Simulation summary

crystal  functional  interfacial energy σ [J m⁻²]
AlGaN2(0001) covered by PtZn  DFT-r2SCAN  1.41